First-principles data

- TiCu2P2 in P-3m1: PET-MAD corrected by r2SCAN latent heat of fusion per unit volume of the cold crystal 2.00 kJ/cm³
- tetragonal S2Si, biaxially strained by -3% in the (001) plane: HSE06@PBE calculated Eg (direct) 3.918 eV